DFT results

rhombohedral YbFe2O4 [R-3m, No. 166] | LDA | volume of the conventional unit cell (hexagonal axes): 239.2 Å³ | number of atoms in the cell: 21 | volume per atom: 11.39 Å³
orthorhombic KHf2N3 [Cmcm, No. 63] | r²SCAN | volume of the conventional unit cell: 375.1 Å³ | number of formula units Z: 4 | volume per atom: 15.63 Å³
Sr4SnS5 [I4/m] | r²SCAN | volume of the conventional unit cell (Z = 2): 542.9 Å³ | volume per atom: 27.15 Å³
rhombohedral MnBi2Se2Te2 [R-3m, No. 166] | PBE+D3(BJ) | volume of the conventional unit cell (hexagonal axes): 586.1 Å³ | number of formula units Z: 3
trigonal HfPt2S2Se4 [P3m1, No. 156] | vdW-DF2 | volume of the conventional unit cell (Z = 1): 223.7 Å³
rock salt NdO | SevenNet-l3i5 (machine-learned potential) | volume of the conventional unit cell (Z = 4): 128.9 Å³
alpha-CsPbI3 [Pm-3m, No. 221] | LDA | volume of the conventional unit cell: 232.8 Å³ | number of atoms in the cell: 5
cubic LiRhAl2 [Fm-3m, No. 225] | PET-OMAD-S (machine-learned potential) | volume of the conventional unit cell: 213.5 Å³ | number of atoms in the cell: 16